Simulation summary

* ZrTi2Fe2Rh3Sn3 [Imm2]: r2SCAN volume of the conventional unit cell 368.1 Å³, number of formula units Z 2
* Ag2 K1 P1 Se4 [I-42m]: SevenNet-l3i5 (machine-learned potential) volume of the conventional unit cell 434.7 Å³, number of atoms in the cell 16